Calculated properties

Formula & Space group & Case & Method & Remark & Result \\
\hline
AcVO$_4$ & #180 & spin-unpolarized & DFT (r2SCAN) & - & ΔE$_f$ -3.27 eV/atom \\
Ba2In3Ge & R-3m & - & SCAN+rVV10 & - & volume per atom 28.7 Å^3/atom \\
Tl4SnS3 & P4/ncc & - & r2SCAN with spin–orbit coupling & - & spin splitting ΔE$_{VB}$ 0.00 meV; α (VB spin splitting) 0.00 eV Å; conduction-band spin splitting Δ$_c$ 0.00 meV; k-linear conduction-band spin-splitting coefficient 0.00 eV Å \\
GdCoRu & Imma & - & DFT (r2SCAN) & - & calculated energy band gap 0.00 eV \\
Pt(100) [Fm$\bar{3}$m] deposited on Bi$_2$GeO$_5$(100) [Cmc2$_1$], lattice match 2 & - & - & r2SCAN+rVV10 & - & shortest interfacial contact distance 2.06 angstrom; potential step due to the interface dipole 0.556 eV \\
PtSe$_2$ & #166 & electrons & r2SCAN with spin–orbit coupling & The undoped crystal's own electrons and holes change the coefficient by 10 μV/K or more up to 10¹⁸ per cm³ at 300 K, up to 10²⁰ at 600 K and up to 10²⁰ at 900 K, and the second set's often at heavier doping and lower temperature too. Those values hang on the gap, and on giving electrons and holes the same relaxation time. r2SCAN usually makes a gap too narrow. HSE06 gives these bands a gap of 0.46 eV & Seebeck coefficient S at T = 900 K and doping concentration 1e+18 cm⁻³ -132 μV K⁻¹; Seebeck coefficient S at T = 900 K and doping concentration 1e+19 cm⁻³ -144 μV K⁻¹; Seebeck coefficient S at T = 900 K and doping concentration 1e+20 cm⁻³ -219 μV K⁻¹; Seebeck coefficient S at T = 900 K and doping concentration 1e+21 cm⁻³ -153 μV K⁻¹ \\
hexagonal InGaO$_3$ & - & (0001) surface, top layer a half-occupied layer of GaO, then O & DFT (r2SCAN) & - & filled surface-state position with respect to the VB maximum 0.18 eV; tensile surface stress τ averaged over in-plane directions 3.0 N/m \\
Sr$_2$MnN$_3$ & #64 & - & DFT (r2SCAN) & - & splitting between the top valence band and the next same-spin band 0.00 eV \\
Pr$_2$Ru$_2$O$_7$ & #227 & - & r2SCAN shifted to the HSE06 gap & 4f levels left out & refractive index in the long-wavelength limit 2.65; ε$_{inf}$ 7.00; n(589 nm) 3.16; direct-transition absorption onset at α = 1 × 10⁴ cm⁻¹ 1.72 eV; calculated energy difference ΔE (absorption onset minus band gap) 0.17 eV; direct-transition absorption onset at α = 10 × 10⁴ cm⁻¹ 1.99 eV \\
YBi$_2$O$_4$F & #123 & - & DFT (r2SCAN) & - & slope of E$_g$ versus pressure -11.2 meV/GPa; calculated volume deformation potential of the band gap a$_V$ 1.03 eV; calculated a$_V$ (lowest direct gap) 0.27 eV; bulk modulus of elasticity 92.2 GPa \\
Bi$_5$Ga$_3$Cl$_{12}$ & #167 & (10$\bar{1}$4) surface, top layer Cl, then Ga, Cl, Cl, BiCl, Cl, Cl and Bi & r2SCAN+rVV10 & - & filled surface-state position with respect to the VB maximum 0.11 eV; tensile surface stress τ averaged over in-plane directions 0.1 N/m \\
V$_4$Si$_2$CN & #164 & - & DFT (r2SCAN) & - & imaginary part of the dielectric constant due to interband transitions at 3 eV 14; imaginary part of the dielectric constant due to interband transitions at 5 eV 13 \\